Calculated properties

r2SCAN predicts that RbEuP₂O₇ (space group R3m, No. 160) has a ρ_calc of 3.59 g cm⁻³, a formation energy with respect to competing phases of 30 meV/atom and a cohesive energy (E_coh) of 5.39 eV per atom.
r²SCAN+rVV10 predicts that RuP₂O₇ (space group P2₁, No. 4) has a ρ_calc of 3.65 g cm⁻³ and a cohesive energy (E_coh) of 5.32 eV per atom.
r²SCAN+rVV10 gives Mg₂(OH)₄·7H₂O (space group P2, No. 3) a ρ_calc of 1.42 g cm⁻³, a formation energy with respect to competing phases of 23 meV/atom and a cohesive energy (E_coh) of 3.80 eV per atom.
r²SCAN+rVV10 predicts that 1T-niobium ditelluride has a ρ_calc of 7.09 g cm⁻³, a formation energy with respect to competing phases of 33 meV/atom, a cohesive energy (E_coh) of 4.44 eV per atom and a total density of states (TDOS) at EF of 0.57 per eV per atom. When NbTe2 (hexagonal) is measured, the density is 7.6 g/cm³ (298 K).
r²SCAN+rVV10 gives Li₂Lu₃P₄ (space group R3̄m, No. 166) a ρ_calc of 6.36 g cm⁻³, a formation energy with respect to competing phases of 78 meV/atom, a cohesive energy (E_coh) of 4.84 eV per atom and a total density of states (TDOS) at EF of 0.28 per eV per atom.
r2SCAN gives Sr₅Fe₆O₁₈ (space group R3m, No. 160) a ρ_calc of 5.13 g cm⁻³, a formation energy with respect to competing phases of 54 meV/atom and a cohesive energy (E_coh) of 5.11 eV per atom.
PBE gives Ba₂HoBiO₆ (space group Fm3̄m, No. 225) a ρ_calc of 7.61 g cm⁻³ and a formation energy with respect to competing phases of 10 meV/atom.
r2SCAN gives ZrNi2Si2 (space group I4/mmm) a ρ_calc of 6.48 g cm⁻³, a formation energy with respect to competing phases of -48 meV/atom, a cohesive energy (E_coh) of 5.71 eV per atom and a total density of states (TDOS) at EF of 0.51 per eV per atom.
PBE gives Hf3Ir2Pt13Sn2 (space group P4/mmm) a ρ_calc of 18.67 g cm⁻³, a cohesive energy (E_coh) of 6.35 eV per atom and a total density of states (TDOS) at EF of 0.34 per eV per atom.
PBE predicts that PrCrGe₃ (space group P6₃/mmc, No. 194) has a ρ_calc of 7.15 g cm⁻³, a formation energy with respect to competing phases of 43 meV/atom and a total density of states (TDOS) at EF of 0.42 per eV per atom.
r²SCAN+rVV10 gives Sr₂AtIF₂ (space group P4mm, No. 99) a ρ_calc of 5.58 g cm⁻³ and a formation energy with respect to competing phases of 1 meV/atom.
r2SCAN gives Hf₂TaB₆ (space group P6₃/mmc, No. 194) a ρ_calc of 11.60 g cm⁻³, a cohesive energy (E_coh) of 7.38 eV per atom and a total density of states (TDOS) at EF of 0.15 per eV per atom.